DFT results

r2SCAN+rVV10 predicts that Hg2TeS (I-42d) has a real dielectric function ε1(633 nm) of 12 and an ε2 at 633 nm of 7.4.
r2SCAN meta-GGA predicts that ScMg2ZrCu2Au2 (P-4m2) has a real dielectric function ε1(633 nm) of -2.1 and an ε2 at 633 nm of 11.
r2SCAN meta-GGA gives Sr3Au4Zn2In2 (P-3m1) a real dielectric function ε1(633 nm) of -7.8 and an ε2 at 633 nm of 14.
r2SCAN meta-GGA predicts that MgNiRh2C (P4/mmm) has a real dielectric function ε1(633 nm) of -6.1 and an ε2 at 633 nm of 26.
r2SCAN meta-GGA predicts that tetragonal Cu₂NbTiGe₄ (No. 99) has a real dielectric function ε1(633 nm) of 3.9 and an ε2 at 633 nm of 28.
r2SCAN+rVV10 predicts that LaPtSb (P63/mmc) has a real dielectric function ε1(633 nm) of 3.2 and an ε2 at 633 nm of 17.
r2SCAN meta-GGA gives PdPtAgBi (F-43m) a real dielectric function ε1(633 nm) of 7.4 and an ε2 at 633 nm of 15.
r2SCAN meta-GGA predicts that Y2Pd6As3 (P-62m) has a real dielectric function ε1(633 nm) of -0.07 and an ε2 at 633 nm of 19.
r2SCAN meta-GGA gives orthorhombic Pd₃Fe (No. 44) a real dielectric function ε1(633 nm) of -10 and an ε2 at 633 nm of 26.
r2SCAN meta-GGA predicts that Sr3LaB24 (Cmmm) has a real dielectric function ε1(633 nm) of 7.6 and an ε2 at 633 nm of 0.65.
r2SCAN meta-GGA gives Ca2La2Pt3 (R-3m) a real dielectric function ε1(633 nm) of -1.0 and an ε2 at 633 nm of 8.0.
r2SCAN meta-GGA gives monoclinic Pt₄TaZr (No. 12) a real dielectric function ε1(633 nm) of 15 and an ε2 at 633 nm of 13.
r2SCAN meta-GGA gives ThSi2 (P6/mmm) a real dielectric function ε1(633 nm) of -16 and an ε2 at 633 nm of 19.
r2SCAN meta-GGA predicts that HfNbN2 (Pbcm) has a real dielectric function ε1(633 nm) of 10 and an ε2 at 633 nm of 11.
r2SCAN meta-GGA gives hexagonal CoW₄Ti₉ (No. 194) a real dielectric function ε1(633 nm) of 1.5 and an ε2 at 633 nm of 27.
r2SCAN meta-GGA predicts that monoclinic Sc₆GeTe₂Se₃ (No. 12) has a real dielectric function ε1(633 nm) of 4.3 and an ε2 at 633 nm of 7.5.
r2SCAN meta-GGA gives monoclinic Zr₆ON₅ (No. 12) a real dielectric function ε1(633 nm) of -17 and an ε2 at 633 nm of 5.6.
r2SCAN meta-GGA gives cubic BiZn₄Mg (No. 216) a real dielectric function ε1(633 nm) of -36 and an ε2 at 633 nm of 26.
r2SCAN meta-GGA predicts that L12 GaPu₃ has a real dielectric function ε1(633 nm) of -3.9 and an ε2 at 633 nm of 31.
r2SCAN meta-GGA gives hexagonal Ru₃LuB₂ (No. 191) a real dielectric function ε1(633 nm) of -2.7 and an ε2 at 633 nm of 16.
r2SCAN meta-GGA gives MnAuSb (F-43m) a real dielectric function ε1(633 nm) of -3.7 and an ε2 at 633 nm of 21.
r2SCAN meta-GGA predicts that monoclinic Hf₂ScCa₃P₆ (No. 12) has a real dielectric function ε1(633 nm) of 6.0 and an ε2 at 633 nm of 11.
r2SCAN meta-GGA predicts that Y6Mg23 (Fm-3m) has a real dielectric function ε1(633 nm) of -8.5 and an ε2 at 633 nm of 20.
r2SCAN meta-GGA predicts that trigonal LuCa₂Se₃ (No. 164) has a real dielectric function ε1(633 nm) of 0.96 and an ε2 at 633 nm of 0.90.